{"compound": "TiPd3Cu", "space_group": "Cmcm, no. 63", "method": "r2SCAN", "unscreened plasma energy of free electrons [eV]": 3.80, "least unscreened plasma energy over polarisations [eV]": 2.96, "lowest plasmon [eV]": 9.08, "sunlight absorbed by an opaque piece [%]": 40, "daylight through a 10 nm film [%]": 13, "width of hyperbolic range [eV]": 0.00}
{"compound": "La2MgSiO6", "space_group": "R-3, no. 148", "system": "evaluated at temperature T = 300 K", "method": "r2SCAN", "frequency below which heat is carried (50%) [cm-1]": 111, "frequency below which heat is carried (90%) [cm-1]": 480}
{"compound": "CO2 (carbon dioxide)", "space_group": "C2221, no. 20", "method": "r2SCAN", "lowest optical phonon at the zone centre (negative if imaginary) [cm⁻¹]": -118.7, "mean electronic relative permittivity": 3.092, "long-wavelength refractive index (mean over directions)": 1.758, "measured": "CO2 (cubic): refractive index 1.4 (at 589 nm, solid CO2)"}
{"compound": "HfRh6Ge3P", "space_group": "P-6m2", "method": "r2SCAN", "shear modulus [GPa]": 79.5, "Young's modulus [GPa]": 213, "Poisson ratio": 0.34, "density [g/cm³]": 10.8, "hydrostatic bulk modulus [GPa]": 219}
{"compound": "Ba4HfTi3O12", "space_group": "I4mm, no. 107", "system": "n-type carriers", "method": "HSE06 + SOC", "highest power factor over relaxation time (with a coefficient of at least 100 microvolt per K, 300 K) [×10¹⁰ W/(m K² s)]": 7.3}
{"compound": "La2Rh", "space_group": "Cmcm, no. 63", "method": "r2SCAN", "wavelength (dip in reflectance) [nm]": 400, "reflectance (dip in reflectance) [%]": 48}
{"compound": "Lu3C2H", "space_group": "Immm, no. 71", "method": "r2SCAN", "wavelength (dip in reflectance) [nm]": 470, "reflectance (dip in reflectance) [%]": 32}
{"compound": "MgHgO2", "space_group": "C2/c, no. 15", "method": "r2SCAN", "elastic constant (C46) [GPa]": -1.6}